According to r²SCAN, monoclinic Ti2V5Mo4 intermetallic [C2/m] has an elastic stiffness constant C11 of 303 GPa, an elastic stiffness constant C12 of 139 GPa, an elastic stiffness constant C13 of 145 GPa, an elastic stiffness constant C22 of 316 GPa, an elastic stiffness constant C23 of 130 GPa and an elastic stiffness constant C33 of 290 GPa.
According to r2SCAN+rVV10, VC10N2H8F3 [I222] has an elastic stiffness constant C11 of 81.5 GPa, an elastic stiffness constant C12 of 11.7 GPa, an elastic stiffness constant C13 of 5.5 GPa, an elastic stiffness constant C22 of 43.2 GPa, an elastic stiffness constant C23 of 9.7 GPa and an elastic stiffness constant C33 of 259 GPa.
At the r²SCAN level, monoclinic Ca2Ni2Ga intermetallic [C2/c] shows an elastic stiffness constant C11 of 107 GPa, an elastic stiffness constant C12 of 42.0 GPa, an elastic stiffness constant C13 of 54.3 GPa, an elastic stiffness constant C22 of 97.8 GPa, an elastic stiffness constant C23 of 44.2 GPa and an elastic stiffness constant C33 of 112 GPa.
According to r²SCAN, tetragonal strontium rhodium gallium germanide (Sr2Rh4GaGe3) [P-4m2] has an elastic stiffness constant C11 of 170 GPa, an elastic stiffness constant C12 of 84.2 GPa, an elastic stiffness constant C13 of 96.2 GPa, an elastic stiffness constant C33 of 150 GPa, an elastic stiffness constant C44 of 48.9 GPa and an elastic stiffness constant C66 of 49.6 GPa.
According to r2SCAN+U, monoclinic strontium lanthanum cobalt oxide (SrLa2Co3O9) [C2/c] has an elastic stiffness constant C44 of 69.3 GPa, an elastic stiffness constant C55 of 71.0 GPa, an elastic stiffness constant C66 of 76.2 GPa, an elastic stiffness constant C15 of -0.3 GPa, an elastic stiffness constant C25 of -20.5 GPa and an elastic stiffness constant C35 of 5.6 GPa.
According to r²SCAN, X1-Ho2SiO5 has an elastic stiffness constant C44 of 66.9 GPa, an elastic stiffness constant C55 of 54.9 GPa, an elastic stiffness constant C66 of 71.0 GPa, an elastic stiffness constant C15 of -14.1 GPa, an elastic stiffness constant C25 of 5.9 GPa and an elastic stiffness constant C35 of -18.0 GPa.
At the r²SCAN level, trigonal ordered Hf0.5Ti0.5As0.5P0.5 [P-3m1] shows an elastic stiffness constant C11 of 219 GPa, an elastic stiffness constant C12 of 87.5 GPa, an elastic stiffness constant C13 of 97.0 GPa, an elastic stiffness constant C33 of 250 GPa, an elastic stiffness constant C44 of 130 GPa and an elastic stiffness constant C14 of -7.4 GPa.
According to r²SCAN, CaInF5 [C2/c] has an elastic stiffness constant C11 of 168 GPa, an elastic stiffness constant C12 of 17.2 GPa, an elastic stiffness constant C13 of 54.5 GPa, an elastic stiffness constant C22 of 138 GPa, an elastic stiffness constant C23 of 50.1 GPa and an elastic stiffness constant C33 of 106 GPa.
At the r2SCAN+rVV10 level, triclinic C10H13NOS [P-1] shows an elastic stiffness constant C11 of 15.6 GPa, an elastic stiffness constant C12 of 8.9 GPa, an elastic stiffness constant C13 of 9.4 GPa, an elastic stiffness constant C22 of 16.3 GPa, an elastic stiffness constant C23 of 7.8 GPa and an elastic stiffness constant C33 of 22.3 GPa.
At the r2SCAN+U level, triclinic chromium vanadium oxide (CrV2O6) [P-1] shows an elastic stiffness constant C24 of -1.0 GPa, an elastic stiffness constant C25 of 0.8 GPa, an elastic stiffness constant C26 of 26.8 GPa, an elastic stiffness constant C34 of -7.8 GPa, an elastic stiffness constant C35 of 6.7 GPa and an elastic stiffness constant C36 of 3.7 GPa.
At the r²SCAN level, BaAg7Al5 [Imm2] shows an elastic stiffness constant C44 of 29.9 GPa, an elastic stiffness constant C55 of 17.4 GPa and an elastic stiffness constant C66 of 17.9 GPa.
According to r²SCAN, monoclinic In5S5Cl [P21/m] has an elastic stiffness constant C44 of 26.5 GPa, an elastic stiffness constant C55 of 15.8 GPa, an elastic stiffness constant C66 of 18.4 GPa, an elastic stiffness constant C15 of -2.1 GPa, an elastic stiffness constant C25 of 0.2 GPa and an elastic stiffness constant C35 of 6.8 GPa.
According to r²SCAN, monoclinic FeAsSe [P21] has an elastic stiffness constant C46 of -22.2 GPa.
At the r²SCAN level, KNiIO6 [P312] shows an elastic stiffness constant C11 of 191 GPa, an elastic stiffness constant C12 of 73.0 GPa, an elastic stiffness constant C13 of 22.7 GPa, an elastic stiffness constant C33 of 59.3 GPa, an elastic stiffness constant C44 of 17.0 GPa and an elastic stiffness constant C15 of -6.5 GPa.
At the r²SCAN level, tetragonal Sc3ZrAg2 intermetallic [P4/mmm] shows an elastic stiffness constant C11 of 130 GPa, an elastic stiffness constant C12 of 51.0 GPa, an elastic stiffness constant C13 of 65.1 GPa, an elastic stiffness constant C33 of 110 GPa, an elastic stiffness constant C44 of 49.9 GPa and an elastic stiffness constant C66 of 34.4 GPa.
At the r²SCAN level, rhombohedral strontium scandium oxide (Sr3Sc4O9) [R3] shows an elastic stiffness constant C11 of 246 GPa, an elastic stiffness constant C12 of 103 GPa, an elastic stiffness constant C13 of 61.2 GPa, an elastic stiffness constant C33 of 259 GPa, an elastic stiffness constant C44 of 42.6 GPa and an elastic stiffness constant C14 of -3.8 GPa.
At the r²SCAN level, monoclinic copper indium selenide (Cu2InSe3) [Cc] shows an elastic stiffness constant C44 of 16.1 GPa, an elastic stiffness constant C55 of 18.4 GPa, an elastic stiffness constant C66 of 24.5 GPa, an elastic stiffness constant C15 of 9.1 GPa, an elastic stiffness constant C25 of -8.8 GPa and an elastic stiffness constant C35 of 0.4 GPa.
According to r²SCAN, monoclinic ordered Ba0.2Sr0.8O [C2/m] has an elastic stiffness constant C44 of 50.8 GPa, an elastic stiffness constant C55 of 54.3 GPa, an elastic stiffness constant C66 of 57.3 GPa, an elastic stiffness constant C15 of -2.3 GPa, an elastic stiffness constant C25 of -4.4 GPa and an elastic stiffness constant C35 of 4.9 GPa.
At the r²SCAN level, Sr2GdSbO6 [P21/c] shows an elastic stiffness constant C46 of 6.5 GPa.
According to r²SCAN, tetragonal titanium platinum bismuth antimonide (Ti3Pt4Bi2Sb2) [I-42m] has an elastic stiffness constant C11 of 172 GPa, an elastic stiffness constant C12 of 104 GPa, an elastic stiffness constant C13 of 100 GPa, an elastic stiffness constant C33 of 166 GPa, an elastic stiffness constant C44 of 51.6 GPa and an elastic stiffness constant C66 of 59.0 GPa.
According to r2SCAN+rVV10, C30H28Co2N6O10 [P-1] has an elastic stiffness constant C24 of 3.2 GPa, an elastic stiffness constant C25 of 2.6 GPa, an elastic stiffness constant C26 of -2.6 GPa, an elastic stiffness constant C34 of 1.0 GPa, an elastic stiffness constant C35 of 2.0 GPa and an elastic stiffness constant C36 of 3.1 GPa.
At the r²SCAN level, triclinic lanthanum rhodium ruthenium oxide (La2RhRuO8) [P-1] shows an elastic stiffness constant C11 of 87.2 GPa, an elastic stiffness constant C12 of 82.2 GPa, an elastic stiffness constant C13 of 65.5 GPa, an elastic stiffness constant C22 of 198 GPa, an elastic stiffness constant C23 of 81.6 GPa and an elastic stiffness constant C33 of 214 GPa.
At the r²SCAN level, tetragonal strontium magnesium gold germanide (Sr2MgAu4Ge3) [P-4m2] shows an elastic stiffness constant C11 of 121 GPa, an elastic stiffness constant C12 of 35.5 GPa, an elastic stiffness constant C13 of 64.1 GPa, an elastic stiffness constant C33 of 113 GPa, an elastic stiffness constant C44 of 31.4 GPa and an elastic stiffness constant C66 of 22.7 GPa.
At the r²SCAN level, monoclinic KMoSbO5 [P21/c] shows an elastic stiffness constant C11 of 67.7 GPa, an elastic stiffness constant C12 of 27.3 GPa, an elastic stiffness constant C13 of 18.8 GPa, an elastic stiffness constant C22 of 34.8 GPa, an elastic stiffness constant C23 of 14.2 GPa and an elastic stiffness constant C33 of 43.6 GPa.